Calculated properties

Compound & Symmetry & Case & Theory & Remark & Result & expt. \\
\hline
half-Heusler TiPtGe & - & - & GGA-PBEsol & - & mean linear thermal expansion coefficient at 300 K 6.978 10⁻⁶/K; mean Grüneisen parameter at 300 K 1.588; heat capacity at constant pressure at 300 K 69.96 J/(mol K); entropy at 298.15 K 91.05 J/(mol K) & - \\
Sr2Ca6Mn8O21 & P1 & - & r2SCAN+U & - & energy above hull 101 meV/atom; states at Fermi level 0.10 per eV per atom; unenhanced Sommerfeld coefficient 8.5 mJ/(mol K²); density 4.47 g/cm³ & - \\
TlHP2O7 & P21/c & - & r²SCAN & - & isochoric heat capacity (50 K) 41 J/(mol K); isochoric heat capacity (100 K) 79 J/(mol K); isochoric heat capacity (200 K) 133 J/(mol K); isochoric heat capacity (298 K) 169 J/(mol K); isochoric heat capacity (600 K) 227 J/(mol K); isochoric heat capacity (1000 K) 251 J/(mol K) & - \\
amorphous As42Te58 & - & - & r2SCAN+rVV10 & a learned potential made the glass & vibrational entropy at 300 K 5.64 k_B per atom; zero-point energy 20.8 meV/atom & - \\
La2Mg4NiPt & Amm2 & - & r²SCAN & - & energy above hull 3 meV/atom; cohesive energy 3.61 eV/atom; states at Fermi level 0.55 per eV per atom; unenhanced Sommerfeld coefficient 10.32 mJ/(mol K²); density 5.69 g/cm³; formation energy with spin-orbit coupling -0.470 eV/atom & - \\
Mg2Ag9Ga & P4/mmm & - & r²SCAN & - & energy above hull 14 meV/atom; cohesive energy 2.75 eV/atom; states at Fermi level 0.26 per eV per atom; unenhanced Sommerfeld coefficient 7.2 mJ/(mol K²); density 8.72 g/cm³ & - \\
Ti2ZnAl3 & Cmmm & - & r²SCAN & - & energy above hull 0.0 meV/atom; cohesive energy 4.03 eV/atom; states at Fermi level 0.48 per eV per atom; unenhanced Sommerfeld coefficient 6.72 mJ/(mol K²); density 4.33 g/cm³ & - \\
FeRhSe4 & P21/c & - & r²SCAN & - & energy above hull 66 meV/atom; cohesive energy 3.74 eV/atom; states at Fermi level 0.25 per eV per atom; unenhanced Sommerfeld coefficient 3.54 mJ/(mol K²); density 7.14 g/cm³ & - \\
GdCoGa2 & Cmmm & - & r²SCAN & - & isochoric heat capacity (50 K) 35.2 J/(mol K); isochoric heat capacity (100 K) 68.8 J/(mol K); isochoric heat capacity (200 K) 89.6 J/(mol K); isochoric heat capacity (298 K) 94.8 J/(mol K); isochoric heat capacity (600 K) 98.4 J/(mol K); isochoric heat capacity (1000 K) 99.2 J/(mol K) & - \\
Ca2FeIrO6 & C2/m & - & r2SCAN+U & - & energy above hull 25 meV/atom; states at Fermi level 0.26 per eV per atom; unenhanced Sommerfeld coefficient 6.1 mJ/(mol K²); density 6.14 g/cm³; formation energy with spin-orbit coupling -2.152 eV/atom & - \\
Au4BiSb & Amm2 & - & r²SCAN & - & energy above hull 92 meV/atom; cohesive energy 3.01 eV/atom; states at Fermi level 0.36 per eV per atom; unenhanced Sommerfeld coefficient 5.04 mJ/(mol K²); density 13.42 g/cm³; formation energy with spin-orbit coupling 0.114 eV/atom & - \\
Ba3Bi2MnO9 & P-3m1 & - & r2SCAN+U & - & energy above hull 41 meV/atom; states at Fermi level 0.07 per eV per atom; unenhanced Sommerfeld coefficient 2.6 mJ/(mol K²); density 7.67 g/cm³; formation energy with spin-orbit coupling -2.131 eV/atom & - \\
HoTiSi & P4/nmm & - & r²SCAN & - & vibrational entropy (50 K) 8.1 J/(mol K); vibrational entropy (100 K) 28.5 J/(mol K); vibrational entropy (200 K) 65.4 J/(mol K); vibrational entropy (298 K) 91.5 J/(mol K); vibrational entropy (600 K) 141.6 J/(mol K); vibrational entropy (1000 K) 179.4 J/(mol K) & - \\
Y2MnRh4Ge3 & P-4m2 & - & r²SCAN & - & energy above hull 29 meV/atom; cohesive energy 5.37 eV/atom; states at Fermi level 0.47 per eV per atom; unenhanced Sommerfeld coefficient 11.1 mJ/(mol K²); density 8.18 g/cm³ & - \\
TiAu2Al & P4/mmm & (110) slab, 6.5 Å thick layer & PBEsol+DMFT & - & electronic heat capacity coefficient γ 15.836 mJ/(mol K²) & - \\
V5Al & Cmmm & same cell size and shape as Nb5Al & PBEsol+DMFT & - & electronic heat capacity coefficient γ 45.246 mJ/(mol K²) & - \\
amorphous Ga24Se76 & - & - & r2SCAN+rVV10 & a learned potential made the glass & vibrational entropy at 300 K 4.90 k_B per atom; zero-point energy 26.7 meV/atom & - \\
ScHf2AlC & P4/mmm & - & r²SCAN & - & energy above hull 77 meV/atom; cohesive energy 6.20 eV/atom; states at Fermi level 0.41 per eV per atom; unenhanced Sommerfeld coefficient 4.80 mJ/(mol K²); density 8.29 g/cm³; formation energy with spin-orbit coupling -0.610 eV/atom & - \\
chalcopyrite CdSiAs2 & - & - & GGA-PBEsol & - & mean linear thermal expansion coefficient at 300 K 4.677 10⁻⁶/K; mean Grüneisen parameter at 300 K 0.594; heat capacity at constant pressure at 300 K 91.24 J/(mol K); entropy at 298.15 K 135.64 J/(mol K) & standard entropy 150.8 J/(mol K) \\
WRh3Al2 & P4/mmm & - & r²SCAN & - & energy above hull 44 meV/atom; cohesive energy 6.04 eV/atom; states at Fermi level 0.26 per eV per atom; unenhanced Sommerfeld coefficient 3.66 mJ/(mol K²); density 11.1 g/cm³; formation energy with spin-orbit coupling -0.792 eV/atom & - \\
famatinite-type Cu3AsSe4 & - & - & r²SCAN & - & isochoric heat capacity (50 K) 73.6 J/(mol K); isochoric heat capacity (100 K) 140.0 J/(mol K); isochoric heat capacity (200 K) 180.8 J/(mol K); isochoric heat capacity (298 K) 190.4 J/(mol K); isochoric heat capacity (600 K) 197.6 J/(mol K); isochoric heat capacity (1000 K) 198.4 J/(mol K) & - \\
PrCu2In & Fm-3m & - & r²SCAN & - & energy above hull 48 meV/atom; states at Fermi level 0.32 per eV per atom; unenhanced Sommerfeld coefficient 3.00 mJ/(mol K²); density 8.17 g/cm³ & - \\
AgPtAsO6 & P-31c & - & r²SCAN & - & vibrational entropy (50 K) 12.6 J/(mol K); vibrational entropy (100 K) 42.3 J/(mol K); vibrational entropy (200 K) 108.0 J/(mol K); vibrational entropy (298 K) 166.5 J/(mol K); vibrational entropy (600 K) 298.8 J/(mol K); vibrational entropy (1000 K) 407.7 J/(mol K) & - \\
V3Se & I-42m & uniaxial strain ∥ [001]: +1.5% & PBEsol+DMFT & - & electronic heat capacity coefficient γ 15.268 mJ/(mol K²) & - \\